{"formula": "C4 Sr3 Te1", "sg": "C2/m, No. 12", "xc": "diffusion Monte Carlo on cohesion (with LDA's fixed nodes, against r2SCAN+rVV10)", "correction by diffusion Monte Carlo to the cohesive energy [eV per atom]": -0.15}
{"formula": "Pb2LiCuS2F2", "sg": "P-4m2", "case": "-3.6% biaxial strain in the (001) plane", "xc": "CHGNet 0.3.0+D3(BJ) (machine-learned potential)", "energy relative to the unstrained cell [meV/atom]": 7.693, "mean in-plane stress, positive in tension [GPa]": -2.000}
{"formula": "Dy1 In4 Pt4", "sg": "P63/mmc, No. 194", "xc": "DFT-r2SCAN", "interband ε2 (3 eV)": 10, "interband ε2 (5 eV)": 8.4}
{"formula": "PbSc2Te4", "sg": "Pnma", "xc": "r2SCAN+rVV10", "formation energy [eV/atom]": -1.1}
{"formula": "Cu2 Se3 Ti1", "sg": "C2/m, No. 12", "case": "Mg at the Cu position (Mg(Cu)), Wyckoff site 4i, x = 0.04, y = 0, z = 0.16", "xc": "r2SCAN with HSE06 band edges", "remark": "further charges may be stable", "transition level above valence band (+1/0) [eV]": 0.74, "transition level below conduction band (+1/0) [eV]": 0.10}
{"formula": "Cs1 K2 Po4 Ta1", "sg": "I-42m, No. 121", "xc": "r2SCAN+rVV10", "field gradient Vzz (Po) [×10²¹ V/m²]": 9.20, "field gradient's asymmetry (Po)": 0.06}
{"formula": "Cu1 Ir2 Mg1 Sc4", "sg": "R-3m, No. 166", "case": "neutral vacant Cu site (Va(Cu)), 32-site supercell, all Δμ = 0 relative to the elemental phases", "xc": "DFT-r2SCAN", "formation energy [eV]": 0.5}
{"formula": "Y6TeO12", "sg": "R-3", "case": "N on O's site, site 18f at 0.04 0.18 0.89", "xc": "r2SCAN with HSE06 band edges", "zero phonon line (electron capture at charge 0) [eV]": 2.70, "mean phonon energy (electron capture at charge 0) [meV]": 55}
{"formula": "sodium hexachlorotitanate(III)", "sg": "P21/c, No. 14", "xc": "r2SCAN+U", "mean phonon frequency (Na) [cm-1]": 133, "mean phonon frequency (Ti) [cm-1]": 231, "mean phonon frequency (Cl) [cm-1]": 153}
{"formula": "Ag3 Cl2 Cr1 F6", "sg": "C2/m, No. 12", "xc": "r2SCAN+U", "formation energy [eV/atom]": -1.7}
{"formula": "ordered CdS0.25Se0.75", "sg": "Pm, No. 6", "case": "biaxially strained by +1.6% in the (001) plane, cell otherwise fixed", "xc": "DFT-PBEsol", "lowest optical phonon at the zone centre (negative if imaginary) [cm⁻¹]": 37.01}
{"formula": "phosphorus trifluoride", "sg": "Ama2, No. 40", "case": "pressurized to 8 GPa", "xc": "HSE06+D3", "calculated smallest direct gap [eV]": 7.412, "hole mass (harmonic mean over directions) [m_e]": 5.093}
{"formula": "Cu1 Pd2 Pt4", "sg": "C2/m, No. 12", "xc": "DFT-r2SCAN", "bulk modulus [GPa]": 230}
{"formula": "Mg3 O8 Ta2", "sg": "R-3m, No. 166", "xc": "HSE06+BSE", "binding energy of the lowest direct exciton [eV]": 1.429, "energy of the lowest bright exciton [eV]": 4.991, "refractive index at 589 nm with excitons": 1.904}
{"formula": "Se1 Sn1 Zn1", "sg": "P3m1, No. 156", "case": "in the unit cell of HgSnSe", "xc": "DFT (LDA)", "lowest optical phonon at the zone centre (negative if imaginary) [cm⁻¹]": -50.96}
{"formula": "ordered TiSi0.5Ge0.5", "sg": "C2/m, No. 12", "case": "biaxial ε_∥ = +1%, (100) plane", "xc": "WC", "density of states within about 0.2 eV of the Fermi level [states/eV per atom]": 0.567}
{"formula": "Mg1 Mn6 O24 P6", "sg": "P1, No. 1", "xc": "r2SCAN+U", "field gradient Vzz (Mg) [×10²¹ V/m²]": 1.62, "field gradient's asymmetry (Mg)": 0.51, "quadrupole coupling size (Mg) [MHz]": 7.81, "highest NQR line (Mg) [MHz]": 2.24}
{"formula": "BaPd4Ge", "sg": "C2/m", "xc": "DFT-r2SCAN", "electrons per atom (filled shells, Ba 5p)": 5.9, "band centre from the Fermi level (filled shells, Ba 5p) [eV]": -13.16, "electrons per atom (filled shells, Pd 4d)": 9.4, "band centre from the Fermi level (filled shells, Pd 4d) [eV]": -2.71, "electrons per atom (filled shells, Ge 4s)": 1.5, "band centre from the Fermi level (filled shells, Ge 4s) [eV]": -8.93}
{"formula": "Gd1 Ni1 P1", "sg": "P63/mmc, No. 194", "case": "(10-10) facet, top layer 0.5 Gd (out of 2 Gd), then Ni (out of NiP), P (out of NiP), 1.5 Gd (out of 2 Gd) and NiP", "xc": "DFT-r2SCAN", "surface energy [J/m2]": 1.9}
{"formula": "CuAlTe2", "sg": "I-42d", "experiment": "band gap 2.06 eV (chalcopyrite, 300 K)", "xc": "DFT-HSE06", "calculated widest gap near the Fermi level [eV]": 2.183, "calculated gap between filled and empty levels [eV]": 2.183}
{"formula": "ordered BeMgS0.5Te1.5", "sg": "P-4m2, No. 115", "xc": "MS0", "remark": "doubtful", "hole mass (harmonic mean over directions) [m_e]": 0.594}
{"formula": "Ca1 Ge1 K2 S4 Sn1", "sg": "Cm, No. 8", "xc": "DFT-PBEsol", "volume [Å³/atom]": 26}
{"formula": "Ba1 O8 Pd1 S2", "sg": "C2/m, No. 12", "xc": "DFT-r2SCAN", "static dielectric constant": 7}
{"formula": "gallium arsenide (100) contacted by Ni5Ga3", "xc": "r2SCAN with HSE06 band edges", "remark": "this method failed its lab check", "electron barrier [eV]": 0.74, "hole barrier [eV]": 0.48}
{"formula": "CaAuCdIn", "sg": "Cmc21", "xc": "DFT-r2SCAN", "unscreened plasma energy of free electrons [eV]": 4.57, "least unscreened plasma energy over polarisations [eV]": 3.86, "lowest plasmon [eV]": 9.13, "plasmonic quality −ε1/ε2 at 633 nm": 0.03, "sunlight absorbed by an opaque piece [%]": 38, "daylight through a 10 nm film [%]": 21}
{"formula": "Au1 N1 Y3", "sg": "Pm-3m, No. 221", "xc": "DFT-r2SCAN", "magnetisation [T]": 0.11, "spin polarisation at Fermi level [%]": -46}
{"formula": "Br6 Co1 Ni2", "sg": "C2/m, No. 12", "xc": "r2SCAN+U+rVV10", "layer net moment [μB per formula unit]": 7, "layer thickness between outermost nuclei [Å]": 2.89, "layer strain when freed [%]": 0.0, "layer spacing in the crystal [Å]": 6.11, "shortest contact between layers [Å]": 3.85}
{"formula": "Li3Zn(CO3)(PO4)", "sg": "P21", "xc": "DFT-r2SCAN", "depth of the self-trapped hole's level [eV]": 2.41, "hole self-trapping energy [eV]": 0.787}
{"formula": "C20H16Cl2N4O8Pt", "sg": "P-1", "xc": "r2SCAN+rVV10", "distance to the next valence band [eV]": 0.19}
{"formula": "gallium phosphide (110) [F-43m]/magnesium heptaboride (001) [Imma]", "xc": "r2SCAN+rVV10", "work of separation [J/m²]": 1.81, "shortest distance across [Å]": 1.97, "interface dipole [eV]": 0.555}
{"formula": "Cu2 La2 O2 S1 Te1", "sg": "P4mm, No. 99", "case": "Zr at the La position (Zr(La)), 1b lattice site, (x, y, z) = (0.5, 0.5, 0.27), growth limit where this defect forms most easily", "xc": "r2SCAN with HSE06 band edges", "remark": "further charges may be stable", "formation energy with Fermi level at valence band top (charge 0) [eV]": 2.06}
{"formula": "Br6 Ga1 U1", "sg": "C2/m, No. 12", "xc": "r2SCAN+rVV10", "energy above hull [meV/atom]": 139, "cohesive energy [eV/atom]": 3.44, "density [g/cm³]": 4.80, "formation energy with spin-orbit coupling [eV/atom]": -1.216}